tetragonal AlBiSeCl$_{4}$ (space group I$\bar{4}$)
functional: r2SCAN+rVV10
average Bader volume per Bi atom: 23.8 Å3
average Bader volume per Al atom: 4.5 Å3
average Bader volume per Se atom: 32.7 Å3
average Bader volume per Cl atom: 32.9 Å3

orthorhombic FeBiBa$_{2}$S$_{5}$ (space group Pnma)
functional: GGA-PBEsol
remark: in its own antiferromagnetic order
magnetic moment: 0.00 μB per atom

monoclinic NiAgNa$_{2}$F$_{6}$ (space group P2$_{1}$/c)
functional: r2SCAN+U
formation energy per atom: -2.29 eV atom⁻¹

Os(10$\bar{1}$1) on KBrO$_{3}$(11$\bar{2}$0)
functional: r2SCAN+rVV10
shortest nearest-neighbour distance across the interface: 1.73 Å
interface dipole potential step ΔV: 0.84 eV

monolayer WSi2N4 on AuIn2(111)
functional: r2SCAN+rVV10
unrelaxed work of separation W$_{sep}$: 0.293 J/m2
interfacial spacing: 3.325 Å
contact work function: 4.122 eV
VL shift on addition of the two-dimensional layer: -0.405 eV

Pt2AuZn6 (space group Immm)
functional: r²SCAN
plasma energy: 7.34 eV
rms band velocity at the Fermi level: 11.3 ×10⁵ m/s
electrical resistivity times electron MFP: 10.8 ×10⁻¹⁶ Ω m²
lowest free-carrier plasma energy: 6.12 eV
ħω_p (max): 7.98 eV
ρλ product along the best axis: 9.36 ×10⁻¹⁶ Ω m²

hexagonal Al$_{3}$CuNi$_{2}$Y$_{3}$ (space group P$\bar{6}$2m)
functional: r²SCAN
remark: metallic, and in good metals electrons carry most of the heat
κ$_{el}$ at room temperature from the Wiedemann–Franz relation: 25 W/(m K)
K/G: 2.23
longitudinal wave speed c$_{L}$: 5.35 km s⁻¹
transverse wave speed c$_{T}$: 2.84 km s⁻¹
mean acoustic wave velocity: 3.17 km s⁻¹
Debye temperature: 358 K
κ$_{L}$,min: 0.88 W/(m K)

orthorhombic Al$_{3}$Rh$_{5}$ (space group Cmmm)
functional: HSE
min. optical phonon freq. at Γ (imag. as negative): 29.15 1/cm

SrLaPt2Ge4 (space group Amm2)
functional: r²SCAN
stiffness coefficient c$_{11}$: 143 GPa
stiffness coefficient c$_{12}$: 60.3 GPa
stiffness coefficient c$_{13}$: 90.6 GPa
stiffness coefficient c$_{22}$: 132 GPa
stiffness coefficient c$_{23}$: 58.9 GPa
stiffness coefficient c$_{33}$: 150 GPa

Al–B–Si–O glass (22.4 at.% Al, 8.9 at.% B, 7.3 at.% Si and 61.5 at.% O)
functional: r2SCAN with HSE06's shift
remark: a learned potential made the glass
theoretical Tauc-plot optical bandgap: 6.417 eV
refractive index at 633 nm: 1.580

wurtzite ZnO (space group P63mc), +2.25% shear strain between [11-20] and [1-100]
functional: TPSSh
theoretical direct band gap: 1.693 eV
expt.: unstrained ZnO (wurtzite, P63mc): band gap 3.2 eV

P63/mmc Mg(0001) on Pnma PtGe(011)
functional: r2SCAN+rVV10
work of separation: 1.74 J/m2
shortest nearest-neighbour distance across the interface: 2.56 Å
contact potential difference Φ(Mg) − Φ(PtGe): -1.03 eV